1. chalcopyrite-type CuPN2: derived from HSE06, and from the study of doping limits (r2SCAN, against HSE06's band edges) width of the Fermi-level window between the doping limits 2.33 eV
2. Al5BeMg9Cu4LiTe20 in #1: derived from HSE06, and from the study of doping limits (r2SCAN+rVV10, against HSE06's band edges) width of the Fermi-level window between the doping limits 0.66 eV